First-principles data

Q: What does r2SCAN+rVV10 give for KTlC4 (space group Immm)?
A: The cell volume (24 atoms) is 472.1 Å³.

Task: estimate the PBEsol result for CaTiIr2Ge (space group I-4m2).
Answer: unit cell volume 181.7 Å³ and number of atoms in the cell 10